Simulation summary

WPdPt (space group Cmcm), +3.6% biaxial strain in the (100) plane | DFT-HSE06 (remark: without LO-TO splitting) | highest optical phonon frequency at Γ: 198 cm^-1